DFT results

ZrP2S7 [Fddd] by r2SCAN+rVV10 → Cv(50 K) 44 J/(mol K), Cv(100 K) 108 J/(mol K), Cv(200 K) 178 J/(mol K), Cv(298 K) 209 J/(mol K), Cv(600 K) 238 J/(mol K), Cv(1000 K) 245 J/(mol K)
serrabrancaite (MnPO4·H2O) by r2SCAN+U → Cv(50 K) 14.4 J/(mol K), Cv(100 K) 45.9 J/(mol K), Cv(200 K) 95.4 J/(mol K), Cv(298 K) 126.9 J/(mol K), Cv(600 K) 174.6 J/(mol K), Cv(1000 K) 197.1 J/(mol K)
GdO2 [C2/m] by DFT (r2SCAN) → Cv(50 K) 10.2 J/(mol K), Cv(100 K) 27.3 J/(mol K), Cv(200 K) 50.1 J/(mol K), Cv(298 K) 60.6 J/(mol K), Cv(600 K) 70.5 J/(mol K), Cv(1000 K) 73.2 J/(mol K)
Sc3BO6 [Cmc21] by DFT (r2SCAN) → Cv(50 K) 10 J/(mol K), Cv(100 K) 48 J/(mol K), Cv(200 K) 124 J/(mol K), Cv(298 K) 169 J/(mol K), Cv(600 K) 223 J/(mol K), Cv(1000 K) 239 J/(mol K)
AgCu(SeO4)2 [P-1] by DFT (r2SCAN) → Cv(50 K) 50 J/(mol K), Cv(100 K) 109 J/(mol K), Cv(200 K) 184 J/(mol K), Cv(298 K) 224 J/(mol K), Cv(600 K) 274 J/(mol K), Cv(1000 K) 289 J/(mol K)
CaMgSn [P4/nmm] by DFT (r2SCAN) → Cv(50 K) 24.9 J/(mol K), Cv(100 K) 51.0 J/(mol K), Cv(200 K) 67.2 J/(mol K), Cv(298 K) 71.1 J/(mol K), Cv(600 K) 73.8 J/(mol K), Cv(1000 K) 74.4 J/(mol K)
astrakhanite-type Na2Cd(SO4)2·4H2O by DFT (r2SCAN) → Cv(50 K) 80 J/(mol K), Cv(100 K) 172 J/(mol K), Cv(200 K) 280 J/(mol K), Cv(298 K) 352 J/(mol K), Cv(600 K) 468 J/(mol K), Cv(1000 K) 530 J/(mol K)
KLiSe [P4/nmm] by DFT (r2SCAN) → Cv(50 K) 24.3 J/(mol K), Cv(100 K) 46.5 J/(mol K), Cv(200 K) 63.9 J/(mol K), Cv(298 K) 69.3 J/(mol K), Cv(600 K) 73.5 J/(mol K), Cv(1000 K) 74.4 J/(mol K)